DFT results

Compound; Symmetry; System; Functional; Remark; Greatest distance moved by any host atom [Å]
BaPt₄Al₆; P-6m2; neutral aluminum self-interstitial, 33-atom cell; r2SCAN; doubtful: a label or description may not fit the structure that was computed; 2.140
Rb2GeF6; P63mc; neutral Rb interstitial, 36-atom cell; r2SCAN; -; 1.059